First-principles data

YScO3 (P3m1, no. 156) | MACE-MPA-0 (machine-learned potential) | unit cell volume (Z = 1) 63.34 Å³
Ni6PtPd (Fm-3m, no. 225) | r2SCAN meta-GGA | unit cell volume 380.7 Å³ | number of atoms in the cell 32
NpAsTe (P4/nmm, no. 129) | DFT-LDA | unit cell volume (6 atoms) 139.4 Å³ | volume per atom 23.23 Å³
Cd2CoBr6 (P-31m, no. 162) | r2SCAN+rVV10 | unit cell volume (9 atoms) 246.7 Å³